## Cd$_3$SeC$_3$ (space group P$\bar{6}$m2)
vdW-DF3-opt2 results
cell volume: 116.6 Å³
number of atoms in the cell: 7

## BiKCs$_2$Br$_6$ (space group P2$_1$/c)
r2SCAN+rVV10 results
cell volume: 790.6 Å³
number of atoms in the cell: 20

## Al$_3$Ga$_2$P$_5$ (space group C2)
r²SCAN results
cell volume: 407.8 Å³
number of formula units Z: 2
volume per atom: 20.39 Å³

## Hf$_5$C$_2$N$_3$ (space group R$\bar{3}$m)
PBE results
cell volume (hexagonal axes, Z = 3): 361.1 Å³

## AlCdS$_2$F (space group P4/mmm)
LDA results
cell volume (Z = 1): 78.47 Å³

## AgBS$_2$ (space group C2/c)
HSE06+D3 results
cell volume: 315.4 Å³
number of atoms in the cell: 16
volume per atom: 19.71 Å³

## IrWO$_4$ (space group Cmmm)
PET-OMAD-S (machine-learned potential) results
cell volume (Z = 2): 131.5 Å³

## 3R graphite (C)
SCAN+rVV10 results
cell volume (hexagonal axes, 6 atoms): 52.39 Å³

## rock-salt LaP
optB88-vdW results
cell volume: 221.4 Å³
number of formula units Z: 4

## AlCuSc (space group Cmcm)
r²SCAN results
cell volume (Z = 8): 387.8 Å³

## Ga$_2$PAs (space group P3m1)
LDA results
cell volume: 254.0 Å³
number of formula units Z: 3
volume per atom: 21.17 Å³

## GaAg$_2$Ca (space group R$\bar{3}$m)
r2SCAN-L results
cell volume (hexagonal axes): 259.1 Å³
number of atoms in the cell: 12

## Bi$_2$ZnHf$_6$ (space group P$\bar{6}$2m)
PET-MAD-S 1.6 (machine-learned potential) results
cell volume: 197.6 Å³
number of formula units Z: 1

## Ni$_4$AuZr (space group F$\bar{4}$3m)
SevenNet-0 (machine-learned potential) results
cell volume (24 atoms): 320.9 Å³

## K$_3$BAs$_2$ (space group C2/c)
r2SCAN+rVV10 results
cell volume: 757.9 Å³
number of formula units Z: 4

## AgAu$_3$Sr$_2$ (space group Fmmm)
r²SCAN results
cell volume: 1229 Å³
number of formula units Z: 8

## PdNi$_2$O$_3$ (space group P$\bar{3}$m1)
r2SCAN+U results
cell volume: 59.46 Å³
number of atoms in the cell: 6

## W6Mo (space group R-3)
r²SCAN results
cell volume (hexagonal axes): 333.3 Å³
number of atoms in the cell: 21
volume per atom: 15.87 Å³

## Hf$_3$C$_2$Sb$_2$ (space group P$\bar{3}$m1)
r²SCAN results
cell volume (7 atoms): 136.6 Å³

## MnThB$_4$ (space group Cmmm)
r²SCAN results
cell volume: 258.0 Å³
number of atoms in the cell: 24
volume per atom: 10.75 Å³

## MnSb$_4$Se$_7$ (space group Cm)
r2SCAN+rVV10 results
cell volume (Z = 2): 645.8 Å³

## Be$_2$TeSe (space group P$\bar{4}$m2)
r2SCAN+rVV10 results
cell volume: 78.72 Å³
number of formula units Z: 1

## ReMnSr$_2$Si$_2$ (space group P$\bar{4}$m2)
HISS results
remark: doubtful
cell volume: 150.7 Å³
number of atoms in the cell: 6

## Sn$_2$Ge$_3$Si$_3$ (space group R3m)
SevenNet-0 (machine-learned potential) results
cell volume (hexagonal axes): 599.9 Å³
number of formula units Z: 3
volume per atom: 25.00 Å³